Calculations on P6/mmm AlB2(10-11) on Fddd Sc2Te3(001) with r²SCAN+rVV10 (remark: this method failed a lab check: work of separation) yield a work of separation per unit area of 0.48 J/m². Calculations on crystalline Zn3Ag on amorphous Al2O3 with 2 O/nm² between them with r²SCAN with HSE06 band edges (remark: a learned potential made the glass; doubtful) yield a Φ$_{Bp}$ of 4.144 eV. Calculations on SrSc$_2$Ni$_9$ (R$\bar{3}$m) with r2SCAN yield a mean Bader effective charge Q$_B$ of Sr of 1.24 e, a mean Bader effective charge Q$_B$ of Sc of 1.55 e and a mean Bader effective charge Q$_B$ of Ni of -0.48 e. Calculations on SrCuScSe$_3$ (P2$_1$/m) with r2SCAN yield a B$_0$ of 55 GPa. With r2SCAN, we obtain for Sc$_2$AlN (P6$_3$/mmc) a d$_{NN}$(Sc–N) of 2.22 Å and a d$_{NN}$(Sc–Al) of 3.03 Å. With a dielectric-dependent hybrid with spin–orbit coupling, we obtain for the β-Ga$_2$O$_3$/β-(In$_{0.125}$Ga$_{0.875}$)$_2$O$_3$ heterojunction on β-Ga$_2$O$_3$($\bar{2}$01) a conduction-band edge of β-(In0.125Ga0.875)2O3 above that of β-Ga2O3 of -0.035 eV, a calculated band gap E$_g$ of β-Ga$_2$O$_3$ of 5.050 eV and a calculated band gap E$_g$ of β-(In0.125Ga0.875)2O3 of 4.871 eV. Calculations on YMgRh$_2$ (P4/mmm) with r2SCAN yield an elastic stiffness C11 of 179 GPa, an elastic stiffness C12 of 81.1 GPa, an elastic stiffness C13 of 94.8 GPa, an elastic stiffness C33 of 174 GPa, an elastic stiffness C44 of 55.1 GPa and an elastic stiffness C66 of 63.4 GPa. With r²SCAN+rVV10, we obtain for PtVTe$_4$ (C2/m) a V$_{zz}$ at the V nucleus of -4.67 ×10²¹ V/m², a V quadrupolar asymmetry parameter η$_Q$ of 0.87, a V NQCC (absolute value) of 5.88 MHz and a highest nuclear quadrupole resonance frequency of vanadium of 1.16 MHz. With r2SCAN, we obtain for AgAu$_2$Al$_2$ (P$\bar{1}$) an interband contribution to ε$_2$ at 0.5 eV of 69, an interband contribution to ε$_2$ at 0.75 eV of 49, an interband contribution to ε$_2$ at 1 eV of 41, an interband contribution to ε$_2$ at 1.25 eV of 33, an interband contribution to ε$_2$ at 1.5 eV of 28 and an interband contribution to ε$_2$ at 2 eV of 24. Calculations on Au-197 Moessbauer spectrometry of Na$_6$Au$_2$O (Fm$\bar{3}$m) with r2SCAN yield an Au Mössbauer ΔE$_Q$ of 0.00 mm/s. Calculations on AgAuSe (C2/m) with r2SCAN yield a bulk resistivity times mean free path along the axis where the product is largest of 208 ×10⁻¹⁶ Ω m². Calculations on Rh$_2$Bi$_3$ (R$\bar{3}$c) with r2SCAN yield an interband contribution to ε$_2$ at 3 eV of 20 and an interband contribution to ε$_2$ at 5 eV of 6.0.